Calculated properties

PBEsol+DMFT gives SrCr2O5 in P21/m a largest lasting moment of a d shell in the paramagnet of 1.916 μB and a largest instantaneous moment of a d shell of 2.289 μB.
PBEsol+DMFT predicts that Sr2Rh4NiP3 in P-4m2 has a largest lasting moment of a d shell in the paramagnet of 0.235 μB, a largest instantaneous moment of a d shell of 1.186 μB and a mass enhancement of the quasiparticles of 1.337.
PBEsol+DMFT gives Sb on the Sn site (Sb(Sn)) in Fe3SnC in Pm-3m (on 1 of 8 sublattice sites) a largest lasting moment of a d shell in the paramagnet of 0.622 μB and a largest instantaneous moment of a d shell of 1.823 μB.
PBEsol+DMFT gives hexagonal nickel nitride (-3% strain along the [11-20] axis, no transverse cell relaxation) a largest lasting moment of a d shell in the paramagnet of 0.077 μB, a largest instantaneous moment of a d shell of 1.071 μB and a mass enhancement of the quasiparticles of 1.505.
PBEsol+DMFT predicts that FeBSi in C2/m has a largest lasting moment of a d shell in the paramagnet of 0.484 μB, a largest instantaneous moment of a d shell of 1.690 μB and a mass enhancement of the quasiparticles of 1.967.
PBEsol+DMFT gives Cu2SiS4 in I-42m a largest lasting moment of a d shell in the paramagnet of 0.041 μB, a largest instantaneous moment of a d shell of 0.506 μB and a mass enhancement of the quasiparticles of 1.027.
PBEsol+DMFT gives Zn on the Ru site (Zn(Ru)) in WC-type ruthenium monoboride (x_Zn = 25%) a largest lasting moment of a d shell in the paramagnet of 0.031 μB and a largest instantaneous moment of a d shell of 1.502 μB.
PBEsol+DMFT predicts that CoPt3Ni4 in Imm2 has a largest lasting moment of a d shell in the paramagnet of 1.434 μB, a largest instantaneous moment of a d shell of 1.833 μB and a mass enhancement of the quasiparticles of 2.367.
PBEsol+DMFT gives Fe2CoMn3 in P2/m (at 12 GPa) a largest lasting moment of a d shell in the paramagnet of 0.703 μB, a largest instantaneous moment of a d shell of 2.125 μB and a mass enhancement of the quasiparticles of 1.712.
PBEsol+DMFT gives RuCo2Ni3Al6 in Pmm2 a largest lasting moment of a d shell in the paramagnet of 0.301 μB, a largest instantaneous moment of a d shell of 1.343 μB and a mass enhancement of the quasiparticles of 1.346.
PBEsol+DMFT predicts that Y2PdGe in Amm2 has a largest lasting moment of a d shell in the paramagnet of 0.021 μB, a largest instantaneous moment of a d shell of 0.765 μB and a mass enhancement of the quasiparticles of 1.003.
PBEsol+DMFT predicts that ordered VS1.5Te0.5 in P3m1 (with the lattice vectors of Ge2S3Te) has a largest lasting moment of a d shell in the paramagnet of 0.936 μB, a largest instantaneous moment of a d shell of 2.040 μB and a mass enhancement of the quasiparticles of 1.827.
PBEsol+DMFT gives a (110) slab of Mn2CoSn in F-43m (6.3 Å thick film) a largest lasting moment of a d shell in the paramagnet of 3.597 μB and a largest instantaneous moment of a d shell of 3.734 μB.
PBEsol+DMFT gives Co3Ag2Cu2 in Cm (at 10 GPa) a largest lasting moment of a d shell in the paramagnet of 1.078 μB, a largest instantaneous moment of a d shell of 1.649 μB and a mass enhancement of the quasiparticles of 2.868.
PBEsol+DMFT gives Ag2MnSnS4 in I-42m a largest lasting moment of a d shell in the paramagnet of 4.758 μB and a largest instantaneous moment of a d shell of 4.784 μB.
PBEsol+DMFT predicts that VWO2 in R-3m has a largest lasting moment of a d shell in the paramagnet of 0.677 μB, a largest instantaneous moment of a d shell of 1.846 μB and a mass enhancement of the quasiparticles of 1.665.
PBEsol+DMFT gives Fe on the Ru site (Fe(Ru)) in RuSn2 in I4/mcm (x_Fe = 25%) a largest lasting moment of a d shell in the paramagnet of 1.772 μB and a largest instantaneous moment of a d shell of 2.256 μB.
PBEsol+DMFT predicts that Fe2Co2Pd3 in R3m has a largest lasting moment of a d shell in the paramagnet of 2.544 μB and a largest instantaneous moment of a d shell of 2.792 μB.
PBEsol+DMFT predicts that calcite-type iron borate has a largest lasting moment of a d shell in the paramagnet of 4.729 μB and a largest instantaneous moment of a d shell of 4.753 μB.
PBEsol+DMFT predicts that CoSn in Pm-3m (with the lattice vectors of CoAl) has a largest lasting moment of a d shell in the paramagnet of 0.129 μB, a largest instantaneous moment of a d shell of 1.208 μB and a mass enhancement of the quasiparticles of 1.283.
PBEsol+DMFT gives Ta4Mn in I4/m a largest lasting moment of a d shell in the paramagnet of 0.098 μB, a largest instantaneous moment of a d shell of 1.829 μB and a mass enhancement of the quasiparticles of 1.048.
PBEsol+DMFT gives ordered Fe3Sn0.5Si0.5 in P4/mmm (+3.6% strain along the [110] axis, no transverse cell relaxation) a largest lasting moment of a d shell in the paramagnet of 2.440 μB and a largest instantaneous moment of a d shell of 2.666 μB.
PBEsol+DMFT predicts that α-TiAu (ε_[001] = +0.8%, uniaxial) has a largest lasting moment of a d shell in the paramagnet of 0.095 μB, a largest instantaneous moment of a d shell of 1.657 μB and a mass enhancement of the quasiparticles of 1.153.
PBEsol+DMFT gives Mg2CoAg in P4/mmm a largest lasting moment of a d shell in the paramagnet of 0.376 μB, a largest instantaneous moment of a d shell of 1.334 μB and a mass enhancement of the quasiparticles of 1.698.